1. Hf2 S1 Se3 in Pm, No. 6: MACE-MPA-0+D3(BJ) (machine-learned potential) cell volume 139.5 Å³, number of formula units Z 1
2. Co4 Ni3 in Immm, No. 71: r²SCAN cell volume 149.0 Å³, number of atoms in the cell 14
3. Hf2 O8 Si1 Sn1 in I$\bar{4}$m2, No. 119: SevenNet-l3i5+D3(BJ) (machine-learned potential) cell volume (24 atoms) 288.5 Å³, volume per atom 12.02 Å³
4. ZrTi5O3 in P31m: AM05 cell volume 113.9 Å³, number of formula units Z 1
5. WTi2Se6 in P-31m: SCAN cell volume (9 atoms) 192.7 Å³
6. KNi2S2 in I4/mmm: GGA-PBE cell volume (10 atoms) 184.8 Å³
7. Cu1 Ge1 In1 Te4 in I$\bar{4}$, No. 82: r²SCAN+rVV10 cell volume (Z = 2) 439.9 Å³
8. LiRaPo3 in Cmcm: r²SCAN+rVV10 cell volume 716.8 Å³, number of atoms in the cell 20
9. NaSbS$_2$ (sodium metathioantimonite) in C2/c, No. 15: GGA-PBEsol cell volume (Z = 4) 367.4 Å³, volume per atom 22.96 Å³
10. Cu2 Pr1 Si2 in I4/mmm, No. 139: r²SCAN cell volume (Z = 2) 166.0 Å³
11. Ag16 Bi1 F56 Ga7 Mg8 in C2/m, No. 12: r²SCAN cell volume (176 atoms) 2307 Å³
12. Na1 P1 Sr1 in P6$_3$/mmc, No. 194: GGA-PBEsol cell volume 147.1 Å³, number of atoms in the cell 6, volume per atom 24.51 Å³